Calculated properties

GGA-PBEsol predicts that AlB$_2$N$_2$P (space group #119) (-1.2% isotropic strain within the (001) plane) has an ε$_⊥$ (normal to the (001) plane) of 0.818 %.

GGA-PBEsol gives the thorium chromium silicide ThCr$_2$Si$_2$ (space group #139) (+2% isotropic strain within the (001) plane) an ε$_⊥$ (normal to the (001) plane) of -1.861 %.